r2SCAN+U run on trigonal CeNi(PO4)2 (P-3m1) finished: average atomic basin volume of cerium from Bader analysis = 15.7 Å^3, average atomic basin volume of nickel from Bader analysis = 9.0 Å^3, average atomic basin volume of phosphorus from Bader analysis = 2.7 Å^3, average atomic basin volume of oxygen from Bader analysis = 14.3 Å^3
r2SCAN+U shifted to the HSE06 gap run on CeFe(PO4)2 (P-3) finished: long-wavelength limit of the optical refractive index n_∞ = 1.80, electronic contribution to the dielectric constant = 3.24, real refractive index (589 nm) = 1.83, optical anisotropy Δn in the long-wavelength limit = 0.041, birefringence (λ = 589 nm) = 0.050, Abbe's number = 28
r²SCAN run on D022 TaPd3, +3.6% [100] uniaxial strain finished: lowest Γ-point phonon frequency excluding acoustic modes (imaginary reported as negative) = 113.7 cm^-1
r2SCAN+U run on MnFe2(PO4)3 (C2/c) finished: electron m* (∥ b) = 9.6 m0, effective mass m_n* for electrons 3° away from the a axis = 16 m0
r²SCAN run on (112)-oriented orthorhombic ScRhAl surface (Pnma) finished: workfunction = 3.90 eV
LC-ωPBE run on NiTa2O6 (C2/m) finished: calculated E_gap = 9.70 eV
r2SCAN with spin–orbit coupling run on rhombohedral Sr2PbUS6 (R3) finished: spin-orbit-induced spin splitting in the valence band = 8 meV, coefficient α of the SOC-induced valence-band spin splitting = 0.20 eV Å, energy separation of the spin-split conduction bands = 53 meV, SOC-induced spin-splitting parameter α (conduction band) = 0.23 eV Å
r2SCAN+rVV10 run on ML PtTe2/Bi(0001) interface finished: ideal work of separation (unrelaxed) = 0.359 J/m2, interface distance d = 3.10 Å, contact work function = 4.16 eV, change in E_vac after adding the 2D layer = 0.169 eV